Calculated properties

With r2SCAN, we obtain for Y5MgAl3 (P63/mcm) an Y 4d orbital occupancy per atom of 2.1, a centroid of the occupied Y 4d PDOS (E_F = 0) of -1.48 eV, an Al 3p orbital occupancy per atom of 2.5 and a centroid of the occupied Al 3p PDOS (E_F = 0) of -1.57 eV. Calculations on Ac(NO3)(OH)2 (P21) with r2SCAN+rVV10 yield an Ac 6d orbital occupancy per atom of 1.0, a centroid of the occupied Ac 6d PDOS (E_VBM = 0) of -2.60 eV, an Ac 5f orbital occupancy per atom of 0.4, a centroid of the occupied Ac 5f PDOS (E_VBM = 0) of -2.31 eV, a N 2p orbital occupancy per atom of 1.8 and a centroid of the occupied N 2p PDOS (E_VBM = 0) of -7.81 eV. Calculations on BaV2TeO8 (C2/m) with r2SCAN yield a Te 5p orbital occupancy per atom of 1.5, a centroid of the occupied Te 5p PDOS (E_VBM = 0) of -6.33 eV, an O 2p orbital occupancy per atom of 4.9 and a centroid of the occupied O 2p PDOS (E_VBM = 0) of -3.45 eV. Calculations on Y2Ru2Zn2C (C2/m) with r2SCAN yield a C 2p orbital occupancy per atom of 3.1 and a centroid of the occupied C 2p PDOS (E_F = 0) of -4.51 eV. Calculations on Rb2MnSc2S6 (C2/m) with r2SCAN yield a Rb 4p orbital occupancy per atom of 6.0, a centroid of the occupied Rb 4p PDOS (E_VBM = 0) of -10.94 eV, a Mn 3d orbital occupancy per atom of 5.3, a centroid of the occupied Mn 3d PDOS (E_VBM = 0) of -3.36 eV, a Sc 3d orbital occupancy per atom of 1.6 and a S 3p orbital occupancy per atom of 4.9. With r2SCAN, we obtain for Zr2AlN (R-3m) a Zr 4d orbital occupancy per atom of 2.8, a centroid of the occupied Zr 4d PDOS (E_F = 0) of -2.86 eV, an Al 3p orbital occupancy per atom of 2.2, a centroid of the occupied Al 3p PDOS (E_F = 0) of -2.66 eV, a N 2p orbital occupancy per atom of 4.0 and a centroid of the occupied N 2p PDOS (E_F = 0) of -5.38 eV. Calculations on Ce2H2ICl3 (P3m1) with r2SCAN+rVV10 yield a Ce 5d orbital occupancy per atom of 1.7, a Ce 4f orbital occupancy per atom of 1.2, a centroid of the occupied Ce 4f PDOS (E_VBM = 0) of -0.48 eV, a H 1s orbital occupancy per atom of 1.1, a centroid of the occupied H 1s PDOS (E_VBM = 0) of -3.52 eV and an I 5p orbital occupancy per atom of 5.2. With r2SCAN+rVV10, we obtain for K3Nd(C2O4)3·3H2O (P-1) a K 3p orbital occupancy per atom of 6.0, a centroid of the occupied K 3p PDOS (E_VBM = 0) of -11.14 eV, a Nd 5d orbital occupancy per atom of 1.2, a centroid of the occupied Nd 5d PDOS (E_VBM = 0) of -3.90 eV, a H 1s orbital occupancy per atom of 0.4 and a centroid of the occupied H 1s PDOS (E_VBM = 0) of -6.65 eV. With r2SCAN+U, we obtain for CuTiTeO6 (C2/c) a Te 5p orbital occupancy per atom of 1.2, a centroid of the occupied Te 5p PDOS (E_VBM = 0) of -5.50 eV, an O 2p orbital occupancy per atom of 5.0 and a centroid of the occupied O 2p PDOS (E_VBM = 0) of -2.60 eV. Calculations on LaCuGa2Al (I-4m2) with r2SCAN yield a La 5d orbital occupancy per atom of 2.2, a centroid of the occupied La 5d PDOS (E_F = 0) of -2.28 eV, a La 4f orbital occupancy per atom of 0.1, a centroid of the occupied La 4f PDOS (E_F = 0) of -1.71 eV, a Cu 3d orbital occupancy per atom of 9.7 and a centroid of the occupied Cu 3d PDOS (E_F = 0) of -3.12 eV. Calculations on NiIn4 (Im-3m) with r2SCAN yield a Ni 3d orbital occupancy per atom of 8.9, a centroid of the occupied Ni 3d PDOS (E_F = 0) of -2.13 eV, an In 5s orbital occupancy per atom of 1.1, a centroid of the occupied In 5s PDOS (E_F = 0) of -5.69 eV, an In 5p orbital occupancy per atom of 2.0 and a centroid of the occupied In 5p PDOS (E_F = 0) of -3.34 eV. With r2SCAN, we obtain for Y2IrSn4 (Amm2) a Sn 5p orbital occupancy per atom of 2.7 and a centroid of the occupied Sn 5p PDOS (E_F = 0) of -3.15 eV. Calculations on TiTa2Cr (P4/mmm) with r2SCAN yield a Ti 3d orbital occupancy per atom of 2.9, a centroid of the occupied Ti 3d PDOS (E_F = 0) of -1.25 eV, a Ta 5d orbital occupancy per atom of 4.0, a centroid of the occupied Ta 5d PDOS (E_F = 0) of -1.93 eV, a Cr 3d orbital occupancy per atom of 5.2 and a centroid of the occupied Cr 3d PDOS (E_F = 0) of -1.57 eV. Calculations on Nb5VMn4 (P4/mmm) with r2SCAN yield a Nb 4d orbital occupancy per atom of 4.3, a centroid of the occupied Nb 4d PDOS (E_F = 0) of -2.59 eV, a V 3d orbital occupancy per atom of 3.9, a centroid of the occupied V 3d PDOS (E_F = 0) of -1.53 eV, a Mn 3d orbital occupancy per atom of 5.9 and a centroid of the occupied Mn 3d PDOS (E_F = 0) of -1.87 eV. With r2SCAN+rVV10, we obtain for Rb3K3CdBr8 (R-3m) a Br 4p orbital occupancy per atom of 5.8 and a centroid of the occupied Br 4p PDOS (E_VBM = 0) of -0.65 eV. Calculations on Ba2Bi (I4/mmm) with r2SCAN+rVV10 yield a Ba 5p orbital occupancy per atom of 6.0, a centroid of the occupied Ba 5p PDOS (E_F = 0) of -14.70 eV, a Bi 6s orbital occupancy per atom of 1.9, a centroid of the occupied Bi 6s PDOS (E_F = 0) of -10.55 eV, a Bi 6p orbital occupancy per atom of 4.9 and a centroid of the occupied Bi 6p PDOS (E_F = 0) of -2.09 eV.